NbW2Mo3 [Imma] was studied in DFT (r2SCAN), where its ρ × λ (worst axis) equals 9.06 ×10⁻¹⁶ Ω m².

V3Rh [Cmcm] was studied in DFT (r2SCAN), where its ρ × λ (worst axis) equals 14.4 ×10⁻¹⁶ Ω m².

Within DFT (r2SCAN), La2Ag3Au4 [Fmmm] is found to have a ρ × λ (worst axis) of 18.0 ×10⁻¹⁶ Ω m².

V6Mn5Co [Immm] was studied in DFT (r2SCAN), where its ρ × λ (worst axis) equals 17.7 ×10⁻¹⁶ Ω m² and its spin polarization of the current equals -6 %.

Ba2Mg12Al7 [P-3] was studied in DFT (r2SCAN), where its ρ × λ (worst axis) equals 29.5 ×10⁻¹⁶ Ω m².

Within DFT (r2SCAN), Yb2CdGe2 [P4/mbm] is found to have a ρ × λ (worst axis) of 30.1 ×10⁻¹⁶ Ω m².

Rb2CeThS4 [P2/m] was studied in r2SCAN+rVV10, where its ρ × λ (worst axis) equals 118 ×10⁻¹⁶ Ω m².

Within DFT (r2SCAN), TiAu3Zn2 [P4/mmm] is found to have a ρ × λ (worst axis) of 14.4 ×10⁻¹⁶ Ω m².